Simulation summary

GGA-PBEsol run on V5CrFe4 in P4/mmm, #123 finished: volume of the unit cell (Z = 1) = 114.7 Å³
HSE run on SrMg5TeSe5 in P1 finished: volume of the unit cell (Z = 1) = 276.5 Å³
r2SCAN+D4 run on H3SI in R3m, #160 finished: volume of the unit cell (hexagonal axes, Z = 3) = 267.8 Å³
GGA-PBEsol run on RuIr3S8 in R-3, #148 finished: volume of the unit cell (hexagonal axes, Z = 3) = 539.7 Å³, volume per atom = 14.99 Å³
PET-OMAD-S+D3(BJ) (machine-learned potential) run on InAlSTe in Pm, #6 finished: volume of the unit cell = 188.0 Å³, number of atoms in the cell = 8
r2SCAN+rVV10 run on Ca2Ni2Cu in Immm, #71 finished: volume of the unit cell = 179.7 Å³, number of atoms in the cell = 10
r²SCAN run on Sc2Pt2InAl3 in Cm, #8 finished: volume of the unit cell = 289.0 Å³, number of formula units Z = 2, volume per atom = 18.06 Å³
r2SCAN+rVV10 run on C8H18BrNO2SZn in P-1, #2 finished: volume of the unit cell = 668.2 Å³, number of formula units Z = 2
GGA-PBE run on ScGaZnO4 in R3m, #160 finished: volume of the unit cell (hexagonal axes) = 244.6 Å³, number of atoms in the cell = 21
r²SCAN run on FePS in P21/c finished: volume of the unit cell = 158.3 Å³, number of atoms in the cell = 12, volume per atom = 13.19 Å³
r²SCAN run on NaAgAl2F8 in Amm2, #38 finished: volume of the unit cell (24 atoms) = 294.5 Å³
r²SCAN run on BaSrAuSi3 in Cmme finished: volume of the unit cell (48 atoms) = 1195 Å³, volume per atom = 24.89 Å³